DFT results

Within r²SCAN+rVV10, a neutral tellurium vacancy defect (Vac_Te) in tetraindium tritelluride (space group Pnnm) (Wyckoff position 4g (0.36, 0.78, 0), Te-rich limit) is found to have a total magnetic moment change ΔM of 0.0 Bohr magnetons.
Within r²SCAN with HSE06 band edges, arsenic substituting for oxygen (As_O) in indium gallium zinc oxide (space group R3m) (Wyckoff site 3a, x = 0, y = 0, z = 0.36) (remark: further charges may be stable) is found to have an unpaired electron number in the q = +3 state of 0.00, an unpaired electron number in the q = 0 state of 1 and an unpaired electron number in the q = -1 state of 0.00.
the In1 Zn2(10-12) surface (space group P63/mmc) was studied in r2SCAN (remark: perhaps lowered by a distortion), where its surface energy per unit area equals 0.4 J m⁻².
wurtz-stannite Cu2MnSiSe4 was studied in r²SCAN and HSE06 (remark: signs depend on the cell's orientation), where its e15 coefficient equals 0.00 C m⁻², its e24 coefficient equals 0.04 C m⁻², its e31 coefficient equals 0.11 C m⁻², its e32 coefficient equals 0.09 C m⁻² and its e33 coefficient equals -0.17 C m⁻².
TmPtSi (space group Pnma) was studied in r2SCAN, where its occupation n_5d per Tm atom equals 2.2, its occupied Tm 5d band center relative to the Fermi level equals -3.17 eV, its occupation n_5d per Pt atom equals 8.9, its occupied Pt 5d band center relative to the Fermi level equals -4.16 eV, its occupation n_3p per Si atom equals 3.0 and its occupied Si 3p band center relative to the Fermi level equals -3.55 eV.
Within r²SCAN+rVV10, C1 S2 Si2 (space group I-4m2) (temperature: 300) is found to have a lattice thermal conductivity along the most conductive direction at room temperature (BTE, r2SCAN) of 143.39 W/(m·K), an average LTC at room temperature excluding isotope scattering, from r2SCAN Boltzmann transport calculations of 104.06 W/(m·K), a four-phonon scattering fraction for heat-carrying modes at room temperature from the Boltzmann transport equation with r2SCAN of 6.0 %, a phonon mean free path at which the normalized cumulative κL reaches 0.5 (BTE with r2SCAN, T = 300 K) of 160.8 nm, a κL along a at room temperature (BTE, r2SCAN) of 143.39 W/(m·K) and a BTE-calculated b-direction phonon thermal conductivity κph at room temperature in r2SCAN of 143.39 W/(m·K).
Mg2Si (space group Pnma) (+0.8% uniaxial strain along [001]) was studied in vdW-DF-C09, where its density of states within about 0.4 eV of the Fermi energy equals 0.224 states/eV per atom.
Si substituting for C in Hf3NbCN2 (space group I4mm) (1 in 5) was studied in SCAN+rVV10 (remark: doubtful: it includes the strain energy of another functional's geometry), where its substitutional energy equals 4.3 eV.
Within r²SCAN+rVV10, NaLaUS4 (space group Imma) is found to have an average QTAIM atomic volume of Na of 11.0 Å³, an average QTAIM atomic volume of La of 21.5 Å³, an average QTAIM atomic volume of U of 19.9 Å³ and an average QTAIM atomic volume of S of 36.8 Å³.
Within r²SCAN+rVV10, C15H14O7 (space group P21) is found to have an electron effective mass along the b axis of 7.5 m_e.
Within r²SCAN+rVV10, non-crystalline In0.41Sn0.23Ga0.19W0.17O1.87 (remark: a learned potential made the glass; this method failed its lab check; its conductivities tend to be low) is found to have an Allen–Feldman thermal conductivity κAF at T = 600 K of 0.811 W/(m·K).
Within r2SCAN, HfCo2Si2 (space group I4/mmm) is found to have an rms displacement of Hf along c at 298 K of 0.070 Å, a √⟨u_⊥c²⟩ of Hf at 298 K of 0.063 Å, an rms displacement of Co along c at 298 K of 0.064 Å, a √⟨u_⊥c²⟩ of Co at 298 K of 0.053 Å, an rms displacement of Si along c at 298 K of 0.058 Å and a √⟨u_⊥c²⟩ of Si at 298 K of 0.061 Å.
Cu2 O5 V1 (space group P21/c) (double counting: following, bands: r2scan, kelvin: 600) was studied in r²SCAN+DMFT at 600 K, where its magnetic-ion PDOS normalized to the total DOS at the poorer DMFT gap edge (0 when the gap is absent or determined by a wide band) equals 0.00 %.
Within r2SCAN, the chalcopyrite ZnGeSb2(1 1 2) surface (space group I-42d) (remark: may be polar) is found to have a surface energy per unit area of 0.6 J m⁻².
Bi1 Cs4 O12 Pa3 (space group Im-3m) was studied in r2SCAN, where its hull distance equals 19 meV per atom, its cohesive energy per atom equals 5.68 eV per atom, its mass density equals 7.94 g/cm³ and its spin-orbit-corrected formation energy per atom equals -2.760 eV per atom.
Al1 Ge1 V1 (space group P4/nmm) was studied in r2SCAN, where its mean imaginary part of the interband dielectric function from 800 to 2500 nm equals 17.
Within r2SCAN, Cu1 P1 Ru1 (space group Pmn21) (remark: metallic, and in good metals electrons carry most of the heat) is found to have a Pugh's ductility index (B/G) of 2.60, a speed of sound (longitudinal) of 5.69 km/s, a vt of 2.87 km/s, an average speed of sound of 3.22 km/s, a Debye temperature θD of 398 K and a κL,min of 1.1 W/(m·K).
Within r2SCAN, Co5 Fe11 (space group P4/mmm) is found to have a bulk modulus of 197 GPa.
I8 In6 Sn1 (space group R-3) was studied in r²SCAN+rVV10, where its hull distance equals 51 meV per atom, its cohesive energy per atom equals 2.54 eV per atom, its mass density equals 4.97 g/cm³ and its spin-orbit-corrected formation energy per atom equals -0.453 eV per atom.
Cs2 Mg1 S4 Sn1 (space group C2) was studied in HSE06, where its calculated Eg equals 3.7 eV.
Cl1 Dy1 S1 (space group P21/c) was studied in r2SCAN, where its isochoric specific heat capacity (298 K) equals 0.304 J/g·K.
the Ta2Co/Ga2AsSb(110) metal-semiconductor junction was studied in r²SCAN with HSE06 band edges (remark: this method failed its lab check), where its Ec − EF at the interface equals 0.19 eV and its EF − Ev at the interface equals 0.22 eV.
the Br1 Cs1 K8(10-13) surface (space group P3m1) was studied in r²SCAN+rVV10, where its surface energy per unit area equals 0.1 J m⁻².
Within r2SCAN, Eu1 F6 Rb2 (space group P-3m1) is found to have a calculated minimum direct energy gap of 0.61 eV.
The (010) surface of Ca2FeMoO6 (space group P21/c) (11.0 Å film) was studied in PBEsol, where its magnetization M equals 0.4 μ_B/atom.
Au2 Cu1 F8 (space group P21/c) was studied in r2SCAN, where its bulk modulus equals 30 GPa.
Within r2SCAN, YSeF (space group P-6m2) is found to have a hull distance of 25 meV per atom, a cohesive energy per atom of 5.70 eV per atom and a mass density of 5.66 g/cm³.
Mn3 O6 W1 (space group R-3) (uniaxial ε_[11-20] = -1.5%, ε⊥ = 0) was studied in PBEsol (remark: not the ground state; doubtful: the gap is so narrow that the bands may be inverted), where its electron effective mass equals 1.67 m_e.
Au1 Mg2 N1 Ni1 (space group P4/mmm) was studied in r2SCAN, where its bulk modulus equals 117 GPa.
Na3LuCl6 (space group R3) was studied in r²SCAN+SOC, where its calculated Eg equals 6.2 eV.
Within r2SCAN, Bi2 K1 Mg4 Sb1 (space group P4/mmm) is found to have a formation energy from the elements of -0.5 eV per atom.
the Ca3 Sn1 Te4(1 0 0) surface (space group I4/mmm) was studied in r²SCAN+rVV10, where its surface ionization potential equals 4.2 eV.